First-principles data

At the PBEsol level, NbIn3 (space group I4/mmm) shows a unit-cell volume (Z = 2) of 162.4 Å³.